LiYSiO4 (P21/c), holes
functional: HSE06 + spin-orbit coupling
maximum S²σ/τ at 300 K: 5.8 ×10¹⁰ W/(m K² s)

kermesite (Sb2OS2) (P-1, No. 2), conduction electrons
functional: r²SCAN + spin-orbit coupling
maximum S²σ/τ at 300 K: 11 ×10¹⁰ W/(m K² s)
maximum S²σ/τ at 600 K: 23 ×10¹⁰ W/(m K² s)
maximum S²σ/τ at 900 K: 32 ×10¹⁰ W/(m K² s)

Sc2Se3 (R-3, No. 148), hole transport
functional: HSE06 + spin-orbit coupling
maximum S²σ/τ at 300 K: 4.6 ×10¹⁰ W/(m K² s)
maximum S²σ/τ at 600 K: 14 ×10¹⁰ W/(m K² s)
maximum S²σ/τ at 900 K: 25 ×10¹⁰ W/(m K² s)

Ta2O5 (Pbam, No. 55), conduction electrons
functional: HSE06 + spin-orbit coupling
maximum S²σ/τ at 300 K: 8.3 ×10¹⁰ W/(m K² s)
maximum S²σ/τ at 600 K: 24 ×10¹⁰ W/(m K² s)
maximum S²σ/τ at 900 K: 39 ×10¹⁰ W/(m K² s)

Sr2CdUO6 (P21/c), electrons
functional: HSE06 + spin-orbit coupling
remark: The electrons are so heavy that they may hop rather than move in bands, which the calculation assumes
maximum S²σ/τ at 300 K: 0.55 ×10¹⁰ W/(m K² s)
maximum S²σ/τ at 600 K: 0.30 ×10¹⁰ W/(m K² s)
maximum S²σ/τ at 900 K: 0.22 ×10¹⁰ W/(m K² s)

MgHf2O5 (Cmcm), holes
functional: HSE06 + spin-orbit coupling
maximum S²σ/τ at 300 K: 14 ×10¹⁰ W/(m K² s)
maximum S²σ/τ at 600 K: 29 ×10¹⁰ W/(m K² s)
maximum S²σ/τ at 900 K: 38 ×10¹⁰ W/(m K² s)

Sb2S3 (R-3m, No. 166), hole transport
functional: HSE06 + spin-orbit coupling
peak τ-scaled power factor σS²/τ at 300 K under the constraint abs(S) ≥ 100 μV K⁻¹: 23 ×10¹⁰ W/(m K² s)

Ga2SrP2 (R-3m, No. 166), hole transport
functional: HSE06 + spin-orbit coupling
maximum S²σ/τ at 300 K: 2.3 ×10¹⁰ W/(m K² s)
maximum S²σ/τ at 600 K: 6.3 ×10¹⁰ W/(m K² s)
maximum S²σ/τ at 900 K: 11 ×10¹⁰ W/(m K² s)

BaHfF6 (Cmme), holes
functional: r²SCAN + spin-orbit coupling
maximum S²σ/τ at 300 K: 12 ×10¹⁰ W/(m K² s)
maximum S²σ/τ at 600 K: 19 ×10¹⁰ W/(m K² s)
maximum S²σ/τ at 900 K: 20 ×10¹⁰ W/(m K² s)

CaS2O3·6H2O (P-1, No. 2), hole transport
functional: HSE06 + spin-orbit coupling
remark: The holes are so heavy that they may hop rather than move in bands, which the calculation assumes
maximum S²σ/τ at 300 K: 1.9 ×10¹⁰ W/(m K² s)
maximum S²σ/τ at 600 K: 1.6 ×10¹⁰ W/(m K² s)
maximum S²σ/τ at 900 K: 1.4 ×10¹⁰ W/(m K² s)

SrLaAl3O7 (Cmm2), electrons
functional: HSE06 + spin-orbit coupling
peak τ-scaled power factor σS²/τ at 300 K under the constraint abs(S) ≥ 100 μV K⁻¹: 2.8 ×10¹⁰ W/(m K² s)

Pd3NiZrHf2As4 (Pm, No. 6), conduction electrons
functional: HSE06 + spin-orbit coupling
maximum S²σ/τ at 300 K: 1.2 ×10¹⁰ W/(m K² s)
maximum S²σ/τ at 600 K: 4.2 ×10¹⁰ W/(m K² s)
maximum S²σ/τ at 900 K: 6.3 ×10¹⁰ W/(m K² s)

γ-SeO2 (Pmc2_1, No. 26), conduction electrons
functional: HSE06 + spin-orbit coupling
maximum S²σ/τ at 300 K: 9.2 ×10¹⁰ W/(m K² s)
maximum S²σ/τ at 600 K: 19 ×10¹⁰ W/(m K² s)
maximum S²σ/τ at 900 K: 25 ×10¹⁰ W/(m K² s)

spinel Ga2MgO4, conduction electrons
functional: HSE06 + spin-orbit coupling
maximum S²σ/τ at 300 K: 2.3 ×10¹⁰ W/(m K² s)
maximum S²σ/τ at 600 K: 6.5 ×10¹⁰ W/(m K² s)
maximum S²σ/τ at 900 K: 12 ×10¹⁰ W/(m K² s)

Ga7AlSb8 (F-43m), electrons
functional: r²SCAN + spin-orbit coupling
remark: The undoped crystal's own electrons and holes change the coefficient by 10 μV/K or more up to 10¹⁸ per cm³ at 600 K and up to 10¹⁹ at 900 K, and the second set's often at heavier doping and lower temperature too. Those values hang on the gap, and on giving electrons and holes the same relaxation time. r2SCAN usually makes a gap too narrow. HSE06 gives these bands a gap of 0.76 eV
maximum S²σ/τ at 300 K: 8.5 ×10¹⁰ W/(m K² s)
maximum S²σ/τ at 600 K: 29 ×10¹⁰ W/(m K² s)
maximum S²σ/τ at 900 K: 64 ×10¹⁰ W/(m K² s)

BiSrLi (Pnma, No. 62), hole transport
functional: r²SCAN + spin-orbit coupling
remark: The undoped crystal's own electrons and holes change the coefficient by 10 μV/K or more up to 10¹⁸ per cm³ at 600 K and up to 10¹⁹ at 900 K, and the second set's often at heavier doping and lower temperature too. Those values hang on the gap, and on giving electrons and holes the same relaxation time. r2SCAN usually makes a gap too narrow
peak τ-scaled power factor σS²/τ at 300 K under the constraint abs(S) ≥ 100 μV K⁻¹: 2.8 ×10¹⁰ W/(m K² s)

NiSrC2 (Amm2, No. 38), conduction electrons
functional: HSE06 + spin-orbit coupling
maximum S²σ/τ at 300 K: 10 ×10¹⁰ W/(m K² s)
maximum S²σ/τ at 600 K: 31 ×10¹⁰ W/(m K² s)
maximum S²σ/τ at 900 K: 52 ×10¹⁰ W/(m K² s)

Ga2ZnS4 (P-42m, No. 111), hole transport
functional: HSE06 + spin-orbit coupling
peak τ-scaled power factor σS²/τ at 300 K under the constraint abs(S) ≥ 100 μV K⁻¹: 23 ×10¹⁰ W/(m K² s)

CdGaAsS (R3m), electrons
functional: r²SCAN + spin-orbit coupling
maximum S²σ/τ at 300 K: 1.1 ×10¹⁰ W/(m K² s)
maximum S²σ/τ at 600 K: 3.0 ×10¹⁰ W/(m K² s)
maximum S²σ/τ at 900 K: 5.6 ×10¹⁰ W/(m K² s)

NaCaSiO4H (P2_1, No. 4), hole transport
functional: HSE06 + spin-orbit coupling
remark: The holes are so heavy that they may hop rather than move in bands, which the calculation assumes
maximum S²σ/τ at 300 K: 14 ×10¹⁰ W/(m K² s)
maximum S²σ/τ at 600 K: 18 ×10¹⁰ W/(m K² s)
maximum S²σ/τ at 900 K: 17 ×10¹⁰ W/(m K² s)

Ti3PtS8 (R-3m, No. 166), hole transport
functional: HSE06 + spin-orbit coupling
maximum S²σ/τ at 300 K: 9.7 ×10¹⁰ W/(m K² s)
maximum S²σ/τ at 600 K: 27 ×10¹⁰ W/(m K² s)
maximum S²σ/τ at 900 K: 45 ×10¹⁰ W/(m K² s)

La3SbN2 (Pmmn, No. 59), hole transport
functional: HSE06 + spin-orbit coupling
peak τ-scaled power factor σS²/τ at 300 K under the constraint abs(S) ≥ 100 μV K⁻¹: 5.8 ×10¹⁰ W/(m K² s)

HgCdSe2 (Pmn21), electrons
functional: HSE06 + spin-orbit coupling
maximum S²σ/τ at 300 K: 0.91 ×10¹⁰ W/(m K² s)
maximum S²σ/τ at 600 K: 2.6 ×10¹⁰ W/(m K² s)
maximum S²σ/τ at 900 K: 4.7 ×10¹⁰ W/(m K² s)

Ag2PO3F (C2/c), electrons
functional: r²SCAN + spin-orbit coupling
maximum S²σ/τ at 300 K: 2.9 ×10¹⁰ W/(m K² s)
maximum S²σ/τ at 600 K: 7.7 ×10¹⁰ W/(m K² s)
maximum S²σ/τ at 900 K: 13 ×10¹⁰ W/(m K² s)

Sr3Li4Sb4 (Immm, No. 71), conduction electrons
functional: r²SCAN + spin-orbit coupling
remark: The undoped crystal's own electrons and holes change the coefficient by 10 μV/K or more up to 10²⁰ per cm³ at 300 K, up to 10²⁰ at 600 K and up to 10²⁰ at 900 K, and the second set's often at heavier doping and lower temperature too. Those values hang on the overlap, and on giving electrons and holes the same relaxation time. r2SCAN can close a real gap. HSE06 gives these bands no gap
maximum S²σ/τ at 300 K: 1.6 ×10¹⁰ W/(m K² s)
maximum S²σ/τ at 600 K: 5.1 ×10¹⁰ W/(m K² s)
maximum S²σ/τ at 900 K: 9.0 ×10¹⁰ W/(m K² s)

La2CoAlO6 (R-3), holes
functional: r²SCAN+U + spin-orbit coupling
maximum S²σ/τ at 300 K: 27 ×10¹⁰ W/(m K² s)
maximum S²σ/τ at 600 K: 38 ×10¹⁰ W/(m K² s)
maximum S²σ/τ at 900 K: 38 ×10¹⁰ W/(m K² s)

NbInCaO5 (C2/c, No. 15), conduction electrons
functional: r²SCAN + spin-orbit coupling
maximum S²σ/τ at 300 K: 3.1 ×10¹⁰ W/(m K² s)
maximum S²σ/τ at 600 K: 10 ×10¹⁰ W/(m K² s)
maximum S²σ/τ at 900 K: 19 ×10¹⁰ W/(m K² s)

MgAs2 (I4_122, No. 98), hole transport
functional: HSE06 + spin-orbit coupling
maximum S²σ/τ at 300 K: 6.9 ×10¹⁰ W/(m K² s)
maximum S²σ/τ at 600 K: 23 ×10¹⁰ W/(m K² s)
maximum S²σ/τ at 900 K: 38 ×10¹⁰ W/(m K² s)

Hg2(H4TeO6)(H6TeO6)·2H2O (P-1, No. 2), conduction electrons
functional: r²SCAN + spin-orbit coupling
maximum S²σ/τ at 300 K: 12 ×10¹⁰ W/(m K² s)
maximum S²σ/τ at 600 K: 22 ×10¹⁰ W/(m K² s)
maximum S²σ/τ at 900 K: 29 ×10¹⁰ W/(m K² s)

SnCdAg2Te3S (Cm, No. 8), conduction electrons
functional: HSE06 + spin-orbit coupling
peak τ-scaled power factor σS²/τ at 300 K under the constraint abs(S) ≥ 100 μV K⁻¹: 1.2 ×10¹⁰ W/(m K² s)
peak τ-scaled power factor σS²/τ at 600 K under the constraint abs(S) ≥ 100 μV K⁻¹: 6.1 ×10¹⁰ W/(m K² s)
peak τ-scaled power factor σS²/τ at 900 K under the constraint abs(S) ≥ 100 μV K⁻¹: 18 ×10¹⁰ W/(m K² s)

ZnGa2SiAs4 (I-42m), holes
functional: HSE06 + spin-orbit coupling
peak τ-scaled power factor σS²/τ at 300 K under the constraint abs(S) ≥ 100 μV K⁻¹: 6.9 ×10¹⁰ W/(m K² s)
peak τ-scaled power factor σS²/τ at 600 K under the constraint abs(S) ≥ 100 μV K⁻¹: 29 ×10¹⁰ W/(m K² s)

Sr2Sc2B4O11 (P-1, No. 2), hole transport
functional: r²SCAN + spin-orbit coupling
maximum S²σ/τ at 300 K: 6.7 ×10¹⁰ W/(m K² s)
maximum S²σ/τ at 600 K: 9.6 ×10¹⁰ W/(m K² s)
maximum S²σ/τ at 900 K: 11 ×10¹⁰ W/(m K² s)